r2SCAN run on orthorhombic TaSnS3 (#62) finished: unit cell volume (Z = 4) = 450.6 Å³
SevenNet-0 (machine-learned potential) run on cubic V6GeGa (#200) finished: volume of the conventional unit cell (Z = 1) = 109.1 Å³, volume per atom = 13.63 Å³
PET-OMat-S (machine-learned potential) run on monoclinic GaFe5 (#12) finished: unit cell volume (12 atoms) = 141.8 Å³, volume per atom = 11.82 Å³
r2SCAN run on RhOF (F-43m) finished: unit-cell volume (Z = 16) = 684.5 Å³, volume per atom = 14.26 Å³
MACE-MPA-0 (machine-learned potential) run on monoclinic Ag3CuBa2O4 (#12) finished: cell volume (Z = 2) = 380.8 Å³
r2SCAN run on monoclinic Cd2Ba3Sb4 (#12) finished: cell volume (Z = 2) = 639.7 Å³
r2SCANh run on SrLaNi2O6 (Fm-3m) finished: unit cell volume = 436.4 Å³, number of formula units Z = 4
r2SCAN+rVV10 run on KLiO (I4/mmm) finished: conventional cell volume = 466.3 Å³, number of atoms in the cell = 24
LDA run on tetragonal PbHgTe2 (#115) finished: volume of the conventional unit cell = 153.5 Å³, number of atoms in the cell = 4
r2SCAN run on orthorhombic InY2La5 (#42) finished: cell volume V (Z = 4) = 1079 Å³
r2SCAN run on tetragonal Sc4Y3NaSi3Te (#129) finished: cell volume (Z = 2) = 578.4 Å³
r2SCAN run on HeBa3C6 (R-3m) finished: unit cell volume (hexagonal axes, 30 atoms) = 510.3 Å³